First-principles data

Within r2SCAN+D4, Bi2Ge4Se7 (Cm) is found to have a unit cell volume (26 atoms) of 662.2 Å³.
Within r2SCAN meta-GGA, Zn₇Ta₈VO₂₈ (P1, triclinic) is found to have a unit cell volume (Z = 1) of 548.7 Å³.
K₂PdC₂ (P3̄m1, trigonal) was studied in DFT (PBEsol), where its unit cell volume equals 117.1 Å³, its number of formula units Z equals 1 and its volume per atom equals 23.42 Å³.
LiCo₂Ge (Fm3̄m, cubic) was studied in DFT (PBEsol), where its unit cell volume (Z = 4) equals 168.1 Å³.
WCo₂Ga (P4/mmm, tetragonal) was studied in HSE06 hybrid DFT, where its unit cell volume equals 47.98 Å³ and its number of atoms in the cell equals 4.
Within PET-OMat-S (machine-learned potential), Ca₃GeP (Pm3̄m, cubic) is found to have a unit cell volume of 156.8 Å³ and a number of atoms in the cell of 5.
Within OFR2, Ba₂SrV₂O₈ (R3̄m, rhombohedral) is found to have a unit cell volume (hexagonal axes, Z = 3) of 587.8 Å³.
Within vdW-DF3-opt2, TiNbPt₃Al₃ (Pmm2, orthorhombic) is found to have a unit cell volume (Z = 1) of 122.9 Å³.
Within r2SCAN meta-GGA, Dy₂AsO₂ (I4/mmm, tetragonal) is found to have a unit cell volume (10 atoms) of 180.5 Å³ and a volume per atom of 18.05 Å³.
Within PET-OMat-S (machine-learned potential), SrCdF₄ (Cmcm, orthorhombic) is found to have a unit cell volume (24 atoms) of 437.0 Å³.
Pd₃PtAg₂S₆ (P3̄m1, trigonal) was studied in HSE06 hybrid DFT, where its unit cell volume equals 226.5 Å³ and its number of atoms in the cell equals 12.
Within r2SCAN meta-GGA, GaAuTe₂ (R3̄m, rhombohedral) is found to have a unit cell volume (hexagonal axes, Z = 3) of 292.0 Å³.
Within DFT (PBEsol), NiAl2S4 (C2/m) (remark: not the ground state; doubtful) is found to have a unit cell volume (Z = 2) of 221.1 Å³.
Co₂PtCu₄ (Imm2, orthorhombic) was studied in EAM (force field), where its unit cell volume equals 165.5 Å³, its number of atoms in the cell equals 14 and its volume per atom equals 11.82 Å³.
Within r2SCAN meta-GGA, Ag2Hg2SiTeSe2S2 (C2) is found to have a unit cell volume of 1036 Å³ and a number of atoms in the cell of 40.
Within MACE-MPA-0 (machine-learned potential), Ta₂Mo₅ (R3̄m, rhombohedral) is found to have a unit cell volume (hexagonal axes, Z = 3) of 342.7 Å³.
NaCl-type MnN was studied in r2SCAN meta-GGA, where its unit cell volume equals 73.44 Å³, its number of formula units Z equals 4 and its volume per atom equals 9.180 Å³.
V16AlIn (C2/m) was studied in r2SCAN meta-GGA, where its unit cell volume equals 500.8 Å³ and its number of atoms in the cell equals 36.
Within rev-vdW-DF2, SrAu₂Br₈ (C2/m, monoclinic) is found to have a unit cell volume of 728.6 Å³ and a number of atoms in the cell of 22.
Within DFT (PBEsol), Mg₄CuO₅ (I4/mmm, tetragonal) is found to have a unit cell volume of 186.3 Å³ and a number of formula units Z of 2.
Within PET-OMAD-S (machine-learned potential), ordered In₁.₅Ga₀.₅O₃ (R3, rhombohedral) is found to have a unit cell volume (hexagonal axes, 30 atoms) of 358.1 Å³ and a volume per atom of 11.94 Å³.
Within PET-OMat-S (machine-learned potential), B2 ScCd is found to have a unit cell volume (Z = 1) of 44.56 Å³.
LaCoC (P6₃/mmc, hexagonal) was studied in r2SCAN meta-GGA, where its unit cell volume equals 125.9 Å³, its number of formula units Z equals 2 and its volume per atom equals 20.98 Å³.
Within HSEsol, CdZnSiTe₄ (I4̄, tetragonal) is found to have a unit cell volume (Z = 2) of 422.2 Å³.
SbAlCl6 (C2/m) was studied in PET-OMat-S+D3(BJ) (machine-learned potential), where its unit cell volume (32 atoms) equals 958.1 Å³.
Within r2SCAN meta-GGA, Ni3InN (Pm-3m) is found to have a unit cell volume (5 atoms) of 56.50 Å³.
Mg₂CdTeSe₂ (P2₁, monoclinic) was studied in optB88-vdW, where its unit cell volume (12 atoms) equals 356.6 Å³ and its volume per atom equals 29.72 Å³.
Within r2SCAN meta-GGA, In₂C₃N₆ (C2/m, monoclinic) is found to have a unit cell volume of 255.4 Å³ and a number of formula units Z of 2.
Within r2SCAN meta-GGA, Sc2RuIr (Fm-3m) is found to have a unit cell volume (16 atoms) of 263.4 Å³.
Within r2SCAN meta-GGA, MgCuSn (P4₂/mmc, tetragonal) is found to have a unit cell volume (6 atoms) of 118.9 Å³.
Nb₃Al₃Si₂C₄ (P3̄m1, trigonal) was studied in r2SCAN+SOC, where its unit cell volume (12 atoms) equals 148.7 Å³.
Hg₅ZnS₂Te₄ (Cm, monoclinic) was studied in DFT (PBEsol), where its unit cell volume equals 723.6 Å³, its number of formula units Z equals 2 and its volume per atom equals 30.15 Å³.